First-principles data

r2SCAN+U run on Sr2PdPuO6 [R-3, #148] finished: energy above hull = 51 meV/atom, density = 7.43 g/cm³
r2SCAN run on SrGaO(BO3) [Pbam, #55] finished: energy above hull = 5 meV/atom, cohesive energy = 5.86 eV/atom, density = 3.74 g/cm³